We ran HSE06 on Li2Cs2GeCl6 (space group C2/m) and found that its calculated smallest direct gap is 4.69 eV and its calculated Eg^SOC is 4.37 eV.